Calculated properties

KTlSe [P21/m, #11] by HSE06 => calculated energy band gap 2.0 eV
In4SeS3 [Cm, #8], biaxial ε∥ = +1%, (100) plane by LDA => calculated energy band gap 0.3 eV
C12H13N3O6 [P21, #4] by r²SCAN+rVV10 => calculated energy band gap 2.2 eV
BaLu2O4 [Cmcm, #63] by HSE06 => calculated energy band gap 4.4 eV